DFT results

We ran rigid-ion Morse (force field) on tetragonal TiGeO4 (I-4m2) and found that its conventional cell volume is 129.5 Å³ and its number of formula units Z is 2.

When CuSi2P3 (Imm2) is calculated with r²SCAN+rVV10, the cell volume V (Z = 2) is 212.8 Å³.

We ran r²SCAN+rVV10 on tetragonal ReAlGe (P4/nmm) and found that its unit cell volume (6 atoms) is 85.44 Å³.

We ran r²SCAN on cubic Sc2PdPt (Fm-3m) and found that its unit-cell volume is 283.8 Å³ and its number of formula units Z is 4.

We ran HSE on tetragonal Rb2ZnGeS4 (I-42m) and found that its volume of the conventional unit cell is 413.5 Å³, its number of formula units Z is 2 and its volume per atom is 25.84 Å³.

We ran r²SCAN on monoclinic Ce4CS3 (P2/c) and found that its unit cell volume is 372.2 Å³, its number of formula units Z is 2 and its volume per atom is 23.26 Å³.

We ran r²SCAN+rVV10 on hexagonal BaCu2Si (P6_3/mmc) and found that its volume of the unit cell is 167.3 Å³ and its number of formula units Z is 2.

When tetragonal LaY2GaC (P4/mmm) is calculated with r²SCAN, the unit cell volume is 123.5 Å³ and the number of formula units Z is 1.

When monoclinic TaVP2O10 (Cm) is calculated with PBE+U, the cell volume is 354.1 Å³, the number of formula units Z is 2 and the volume per atom is 12.64 Å³.

We ran r²SCAN+rVV10 on orthorhombic TaV2Ni6Cd3 (Cmmm) and found that its cell volume V is 322.4 Å³ and its number of formula units Z is 2.

When triclinic LiSe5S3 (P1) is calculated with rVV10, the unit-cell volume (Z = 1) is 219.2 Å³ and the volume per atom is 24.36 Å³.

When Ti3Se3S2Te (Cm) is calculated with BEEF-vdW, the volume of the conventional unit cell is 429.9 Å³ and the number of atoms in the cell is 18.

When tetragonal NaNb4O5F (P4/mmm) is calculated with optB88-vdW, the unit cell volume is 143.8 Å³, the number of atoms in the cell is 11 and the volume per atom is 13.07 Å³.

When tetragonal HfCr2Pt9 (P4/mmm) is calculated with r²SCAN, the unit-cell volume is 183.1 Å³, the number of formula units Z is 1 and the volume per atom is 15.26 Å³.

We ran r²SCAN on TiAl3-type Pd3In (I4/mmm) and found that its volume of the unit cell is 127.9 Å³ and its number of formula units Z is 2.

When triclinic MgSi2O5 (P-1) is calculated with r²SCAN+rVV10, the unit cell volume is 145.6 Å³ and the number of formula units Z is 2.

We ran GGA-PBEsol on rhombohedral In2Ga5P7 (R3m) and found that its cell volume (hexagonal axes) is 905.7 Å³ and its number of formula units Z is 3.

When trigonal AgSnSb2Te5 (P3m1) is calculated with r²SCAN+rVV10, the conventional cell volume (9 atoms) is 269.1 Å³.

We ran GGA-PBE on cubic TaOs2Zn (Fm-3m) and found that its conventional cell volume (16 atoms) is 242.1 Å³ and its volume per atom is 15.13 Å³.

We ran GGA-PBEsol on rhombohedral MgRh5 (R32) and found that its unit cell volume (hexagonal axes) is 248.8 Å³, its number of formula units Z is 3 and its volume per atom is 13.82 Å³.

We ran r²SCAN on Fe5Pd (Cmmm) and found that its cell volume V is 150.2 Å³ and its number of formula units Z is 2.

When orthorhombic YCu2Si2 (Fmmm) is calculated with r²SCAN, the unit cell volume (Z = 4) is 311.5 Å³.

When orthorhombic CaRu2P2 (Fmmm) is calculated with HSE, the conventional cell volume is 317.3 Å³, the number of atoms in the cell is 20 and the volume per atom is 15.87 Å³.

When tetragonal DyNi2BeSi (P4/nmm) is calculated with r²SCAN, the cell volume (10 atoms) is 139.0 Å³.